Simulation summary

hybrid DFT (HSE06) gives ZrAl₈C₇ (R3̄m, no. 166) a calculated energy band gap of 0.42 eV.